DFT results

At the DFT-r2SCAN level, CuFe₅Pt₆ (Cmmm, no. 65) shows a zz component of the Cu electric-field-gradient tensor in its principal axis system of -1.11 ×10²¹ V/m², a η_Q(Cu) of 0.77, a modulus of the copper nuclear quadrupole coupling e²Qq/h of 5.89 MHz and a highest zero-field quadrupole resonance frequency of the Cu nuclei of 3.22 MHz.
At the DFT-r2SCAN level, Ru₃Sc₂W (Cmmm, no. 65) shows a zz component of the Sc electric-field-gradient tensor in its principal axis system of -0.59 ×10²¹ V/m², a η_Q(Sc) of 0.03, a modulus of the scandium nuclear quadrupole coupling e²Qq/h of 3.13 MHz, a highest zero-field quadrupole resonance frequency of the Sc nuclei of 0.672 MHz, a zz component of the W electric-field-gradient tensor in its principal axis system of 5.02 ×10²¹ V/m² and a η_Q(W) of 0.62.
According to DFT-r2SCAN, Sc2MgHf2 (R-3m) has a zz component of the Sc electric-field-gradient tensor in its principal axis system of -0.82 ×10²¹ V/m², a η_Q(Sc) of 0.00, a modulus of the scandium nuclear quadrupole coupling e²Qq/h of 4.35 MHz, a highest zero-field quadrupole resonance frequency of the Sc nuclei of 0.931 MHz, a zz component of the Mg electric-field-gradient tensor in its principal axis system of -1.65 ×10²¹ V/m² and a η_Q(Mg) of 0.00.
According to DFT-r2SCAN, AuHfNSc₂ (P4/mmm, no. 123) has a zz component of the N electric-field-gradient tensor in its principal axis system of -0.01 ×10²¹ V/m².
At the DFT-r2SCAN level, AuBHf (Cmcm, no. 63) shows a zz component of the B electric-field-gradient tensor in its principal axis system of 0.53 ×10²¹ V/m².
According to DFT-r2SCAN, ScMn6AlGe5 (P-6m2) has a zz component of the Sc electric-field-gradient tensor in its principal axis system of -0.36 ×10²¹ V/m², a η_Q(Sc) of 0.13, a modulus of the scandium nuclear quadrupole coupling e²Qq/h of 1.93 MHz, a highest zero-field quadrupole resonance frequency of the Sc nuclei of 0.413 MHz, a zz component of the Mn electric-field-gradient tensor in its principal axis system of -5.51 ×10²¹ V/m² and a η_Q(Mn) of 0.48.
At the r²SCAN+rVV10 level, HIrSSe (P3m1, no. 156) shows a zz component of the H electric-field-gradient tensor in its principal axis system of 1.84 ×10²¹ V/m², a η_Q(H) of 0.00, a modulus of the hydrogen nuclear quadrupole coupling e²Qq/h of 0.127 MHz, a highest zero-field quadrupole resonance frequency of the H nuclei of 0.095 MHz, a zz component of the Se electric-field-gradient tensor in its principal axis system of -11.1 ×10²¹ V/m² and a η_Q(Se) of 0.00.
According to DFT-r2SCAN, κ-Mo₄PZr₉ has a zz component of the P electric-field-gradient tensor in its principal axis system of -2.74 ×10²¹ V/m² and a η_Q(P) of 0.00.
According to r²SCAN+rVV10, LiLaSe2 (R-3m) has a zz component of the Li electric-field-gradient tensor in its principal axis system of 0.028 ×10²¹ V/m², a η_Q(Li) of 0.00, a modulus of the lithium nuclear quadrupole coupling e²Qq/h of 0.027 MHz, a highest zero-field quadrupole resonance frequency of the Li nuclei of 0.014 MHz, a zz component of the La electric-field-gradient tensor in its principal axis system of 2.83 ×10²¹ V/m² and a η_Q(La) of 0.00.
At the DFT-r2SCAN level, Ag₆Al₄Sr (P6̄m2, no. 187) shows a zz component of the Sr electric-field-gradient tensor in its principal axis system of -2.10 ×10²¹ V/m², a η_Q(Sr) of 0.00, a modulus of the strontium nuclear quadrupole coupling e²Qq/h of 15.5 MHz and a highest zero-field quadrupole resonance frequency of the Sr nuclei of 2.58 MHz.
According to DFT-r2SCAN, BaCl₃Li (Pm3̄m, no. 221) has a zz component of the Li electric-field-gradient tensor in its principal axis system of 0.00 ×10²¹ V/m², a zz component of the Ba electric-field-gradient tensor in its principal axis system of 0.00 ×10²¹ V/m², a zz component of the Cl electric-field-gradient tensor in its principal axis system of -2.33 ×10²¹ V/m², a η_Q(Cl) of 0.00, a modulus of the chlorine nuclear quadrupole coupling e²Qq/h of 4.60 MHz and a highest zero-field quadrupole resonance frequency of the Cl nuclei of 2.30 MHz.
At the DFT-r2SCAN level, La2Ag3Au4 (Fmmm) shows a zz component of the La electric-field-gradient tensor in its principal axis system of 5.26 ×10²¹ V/m², a modulus of the lanthanum nuclear quadrupole coupling e²Qq/h of 26.2 MHz and a highest zero-field quadrupole resonance frequency of the La nuclei of 5.61 MHz.
At the DFT-r2SCAN level, Ag₃Sc₄Zn (P4/mmm, no. 123) shows a zz component of the Zn electric-field-gradient tensor in its principal axis system of 0.47 ×10²¹ V/m², a η_Q(Zn) of 0.00, a modulus of the zinc nuclear quadrupole coupling e²Qq/h of 1.37 MHz and a highest zero-field quadrupole resonance frequency of the Zn nuclei of 0.412 MHz.
According to r²SCAN+rVV10, BrH₁₂N₇P₂ (P1̄, no. 2) has a zz component of the Br electric-field-gradient tensor in its principal axis system of -2.40 ×10²¹ V/m², a η_Q(Br) of 0.93, a modulus of the bromine nuclear quadrupole coupling e²Qq/h of 17.9 MHz and a highest zero-field quadrupole resonance frequency of the Br nuclei of 10.2 MHz.
At the DFT-r2SCAN level, Hf₂RuTi (P4/mmm, no. 123) shows a zz component of the Hf electric-field-gradient tensor in its principal axis system of -1.90 ×10²¹ V/m², a η_Q(Hf) of 0.00, a modulus of the hafnium nuclear quadrupole coupling e²Qq/h of 155 MHz, a highest zero-field quadrupole resonance frequency of the Hf nuclei of 33.2 MHz, a zz component of the Ti electric-field-gradient tensor in its principal axis system of 2.66 ×10²¹ V/m² and a η_Q(Ti) of 0.00.
According to DFT-r2SCAN, CCo₂LaSn₂Y (Cm, no. 8) has a zz component of the La electric-field-gradient tensor in its principal axis system of 4.73 ×10²¹ V/m², a η_Q(La) of 0.84, a modulus of the lanthanum nuclear quadrupole coupling e²Qq/h of 23.6 MHz, a highest zero-field quadrupole resonance frequency of the La nuclei of 4.67 MHz, a zz component of the Y electric-field-gradient tensor in its principal axis system of 3.70 ×10²¹ V/m² and a η_Q(Y) of 0.53.
At the DFT-r2SCAN level, Al₃Pd₂Zn (P4/mmm, no. 123) shows a zz component of the Pd electric-field-gradient tensor in its principal axis system of -2.60 ×10²¹ V/m², a η_Q(Pd) of 0.00, a modulus of the palladium nuclear quadrupole coupling e²Qq/h of 41.5 MHz, a highest zero-field quadrupole resonance frequency of the Pd nuclei of 12.4 MHz, a zz component of the Zn electric-field-gradient tensor in its principal axis system of -3.58 ×10²¹ V/m² and a η_Q(Zn) of 0.00.
According to DFT-r2SCAN, In₂Pd₂Sr (I4/mmm, no. 139) has a zz component of the Sr electric-field-gradient tensor in its principal axis system of 0.49 ×10²¹ V/m², a η_Q(Sr) of 0.00, a modulus of the strontium nuclear quadrupole coupling e²Qq/h of 3.62 MHz and a highest zero-field quadrupole resonance frequency of the Sr nuclei of 0.603 MHz.
At the DFT-r2SCAN level, YCo2GeN (Cmcm) shows a zz component of the Y electric-field-gradient tensor in its principal axis system of 4.18 ×10²¹ V/m², a η_Q(Y) of 0.48, a zz component of the Co electric-field-gradient tensor in its principal axis system of 2.42 ×10²¹ V/m², a η_Q(Co) of 0.62, a modulus of the cobalt nuclear quadrupole coupling e²Qq/h of 24.6 MHz and a highest zero-field quadrupole resonance frequency of the Co nuclei of 5.06 MHz.
According to DFT-r2SCAN, BiGe₃La₂Pd₄ (P4̄m2, no. 115) has a zz component of the La electric-field-gradient tensor in its principal axis system of 5.02 ×10²¹ V/m², a η_Q(La) of 0.33, a modulus of the lanthanum nuclear quadrupole coupling e²Qq/h of 25.0 MHz, a highest zero-field quadrupole resonance frequency of the La nuclei of 5.30 MHz, a zz component of the Bi electric-field-gradient tensor in its principal axis system of -43.6 ×10²¹ V/m² and a η_Q(Bi) of 0.00.
At the DFT-r2SCAN level, Ag₈Ca₃Pd (R3m, no. 160) shows a zz component of the Pd electric-field-gradient tensor in its principal axis system of -0.54 ×10²¹ V/m², a η_Q(Pd) of 0.00, a modulus of the palladium nuclear quadrupole coupling e²Qq/h of 8.57 MHz and a highest zero-field quadrupole resonance frequency of the Pd nuclei of 2.57 MHz.
According to DFT-r2SCAN, Fe₆NiRh (Cmmm, no. 65) has a zz component of the Ni electric-field-gradient tensor in its principal axis system of 1.14 ×10²¹ V/m², a η_Q(Ni) of 0.16, a modulus of the nickel nuclear quadrupole coupling e²Qq/h of 4.45 MHz, a highest zero-field quadrupole resonance frequency of the Ni nuclei of 2.24 MHz, a zz component of the Rh electric-field-gradient tensor in its principal axis system of 5.73 ×10²¹ V/m² and a η_Q(Rh) of 0.16.
At the r²SCAN+rVV10 level, C12H8MnN6O5 (P-1) shows a zz component of the Mn electric-field-gradient tensor in its principal axis system of 1.36 ×10²¹ V/m², a η_Q(Mn) of 0.73, a modulus of the manganese nuclear quadrupole coupling e²Qq/h of 10.9 MHz and a highest zero-field quadrupole resonance frequency of the Mn nuclei of 3.01 MHz.
According to r²SCAN+U, nickel(II) pyrovanadate (Ni₂V₂O₇) (C2/m, no. 12) has a zz component of the Ni electric-field-gradient tensor in its principal axis system of 0.95 ×10²¹ V/m², a η_Q(Ni) of 0.02, a modulus of the nickel nuclear quadrupole coupling e²Qq/h of 3.73 MHz, a highest zero-field quadrupole resonance frequency of the Ni nuclei of 1.86 MHz, a zz component of the V electric-field-gradient tensor in its principal axis system of 6.87 ×10²¹ V/m² and a η_Q(V) of 0.14.